Computed values

Sr₆Bi₂SbN in P2₁/c, No. 14 by r²SCAN+rVV10 -> energy above hull 116 meV/atom, cohesive energy 3.47 eV/atom, density 5.10 g/cm³, formation energy with spin-orbit coupling -1.022 eV/atom
Mn₃Fe₄Co in P2/m, No. 10, at 5 GPa by PBEsol -> density of states within about 0.2 eV of the Fermi level 1.435 states/eV per atom, spin polarisation near the Fermi level 30.35 %, largest spin moment on one atom 2.142 μB
LaAlSn in P6̄m2, No. 187 by r2SCAN -> reflectance (450 nm) 44 %, reflectance (550 nm) 44 %, reflectance (633 nm) 51 %, reflectance (650 nm) 53 %
Cu3AsS4 in Pmn21, (110) surface, ending in CuS over CuS and CuS, from the bulk band edges by r2SCAN -> surface electron affinity 4.73 eV